Calculated properties

When CaMgCu (P4/nmm) is calculated with DFT (r2SCAN), the resistivity from phonons at 300 K (in the basal plane) is 7.295 μΩ cm, the resistivity from phonons at 300 K (along c) is 15.69 μΩ cm, the electron-phonon coupling constant λ is 0.256 and the electrons' mean free path at 300 K is 13.82 nm. We ran DFT (PBEsol) on La4P3Se (I4/mmm, no. 139) (in the unit cell of Y4P3Se) and found that its resistivity from phonons at 300 K (in the basal plane) is 21.41 μΩ cm, its resistivity from phonons at 300 K (along c) is 23.27 μΩ cm, its electron-phonon coupling constant λ is 0.237 and its electrons' mean free path at 300 K is 11.96 nm.